Calculated properties

r2SCAN+U gives Cu2Co9O11 (I-4m2) a density ρ of 5.36 g/cc, a decomposition energy (negative if stable) of 65 meV per atom and a density of states at the Fermi energy of 0.25 per eV per atom. DFT (PBE) gives Sc3SnC (Pm-3m) a density ρ of 4.74 g/cc, a decomposition energy (negative if stable) of -199 meV per atom, a cohesive energy (E_coh) of 5.47 eV/atom and a density of states at the Fermi energy of 0.53 per eV per atom. r2SCAN+rVV10 gives Zn3BeTe4 (R3m) a density ρ of 5.56 g/cc, a decomposition energy (negative if stable) of 20 meV per atom and a cohesive energy (E_coh) of 2.86 eV/atom. DFT (r2SCAN) predicts that NaAs (P21/c) has a density ρ of 3.47 g/cc, a decomposition energy (negative if stable) of -27 meV per atom and a cohesive energy (E_coh) of 2.49 eV/atom. r2SCAN+rVV10 predicts that Sc7Ru6Cl2 (I4/mmm) has a density ρ of 6.46 g/cc, a decomposition energy (negative if stable) of 40 meV per atom, a cohesive energy (E_coh) of 5.68 eV/atom and a density of states at the Fermi energy of 0.44 per eV per atom. DFT (r2SCAN) gives Th2Au2In (P4/mbm) a density ρ of 12.58 g/cc, a decomposition energy (negative if stable) of -18 meV per atom, a cohesive energy (E_coh) of 4.95 eV/atom and a density of states at the Fermi energy of 0.71 per eV per atom. DFT (r2SCAN) predicts that SrTiF6 (R-3) has a density ρ of 2.72 g/cc, a decomposition energy (negative if stable) of 14 meV per atom and a cohesive energy (E_coh) of 5.38 eV/atom. DFT (r2SCAN) gives Y2Ni17 (R-3m) a density ρ of 8.38 g/cc, a decomposition energy (negative if stable) of 16 meV per atom, a cohesive energy (E_coh) of 4.77 eV/atom and a density of states at the Fermi energy of 1.04 per eV per atom. When Y2Ni17 (P63/mmc) is measured, the density is 8.126 g/cm³ (from lattice constants).